First-principles data

| formula | symmetry | case | theory | result |
|---|---|---|---|---|
| Rb3MgPa3S8 | R-3m | - | r2SCAN+rVV10 | calculated whole band gap of the insulating spin 2.95 eV |
| CdCN2(11-20) [R-3m]/RuP2(010) [Pnnm], fit 2 | - | - | r2SCAN+rVV10 | work of separation 0.874 J/m²; shortest distance across 1.71 Å; interface dipole -1.78 eV |
| KNiPaTe3 | P2_1/m, #11 | - | r2SCAN+rVV10 | plasma frequency 0.81 eV; rms Fermi velocity 1.60 ×10⁵ m/s; resistivity times mean free path 165 ×10⁻¹⁶ Ω m²; lowest plasma frequency 0.31 eV; highest plasma frequency 1.29 eV; resistivity times mean free path along best axis 80.9 ×10⁻¹⁶ Ω m² |
| Mn3Fe2Si3 | P63/mcm | (10-10) surface, ending in Si over Fe | r2SCAN | surface energy 2.05 J/m² |